With HSE06@PBE, we obtain for calcium carbodiimide (space group R-3m) a calculated band gap of 4.85 eV.
Calculations on K2GaAs2 (space group Pnma) with r2SCAN+rVV10 yield a net moment of 0.00 μB/atom.